Calculated properties

CsCeSeF2 in No. 63
functional: r2SCAN+rVV10
energy above hull (E_hull): 68 meV atom⁻¹
energy of cohesion: 5.04 eV atom⁻¹
density of states at the Fermi energy: 0.19 per eV per atom
Sommerfeld parameter γ from the bare DOS at EF: 2.25 mJ/(mol K²)
density ρ: 4.92 g/cm³

Sc2CoAs in No. 38, +2.4% biaxial strain in the (010) plane
functional: PBEsol+DMFT
γ: 4.964 mJ/(mol K²)

VCr in No. 221
functional: DFT (r2SCAN)
direction-averaged CLTE at 300 K: 7.194 ppm/K
Grüneisen γ(300 K): 1.660
constant-pressure heat capacity at 300 K: 46.00 J/(mol K)
entropy at 298.15 K: 48.22 J/(mol K)

Mg5Ag4Ga in No. 123
functional: DFT (r2SCAN)
energy above hull (E_hull): 10 meV atom⁻¹
energy of cohesion: 2.48 eV atom⁻¹
density of states at the Fermi energy: 0.29 per eV per atom
Sommerfeld parameter γ from the bare DOS at EF: 6.9 mJ/(mol K²)
density ρ: 5.70 g/cm³